Calculated properties

Calculations on Br on S's site in AgPS (Pnma) with HSE06 yield a (0/+) CTL above the VBM of 0.49 eV, a (0/+) CTL below the CBM of 0.40 eV, a (−/0) CTL above the VBM of 0.60 eV and a (−/0) CTL below the CBM of 0.29 eV.
With r²SCAN, we obtain for La(OH)2I (P2_1/m) a hull distance of 0.0 meV atom⁻¹, a cohesive energy per atom of 4.67 eV atom⁻¹, a ρ_calc of 5.25 g/cc and a DFT+SOC formation energy of -2.080 eV atom⁻¹.
Calculations on Ta6MoRh (Cmmm) with HSE06 yield a min. optical phonon freq. at Γ (imag. as negative) of 108.9 cm⁻¹.
Calculations on a (001) slab of cobalt diarsenide (P2_1/c) (outermost layer As, subsurface As and Co) with r²SCAN yield a direction-averaged surface stress (tensile positive) of -0.4 N/m.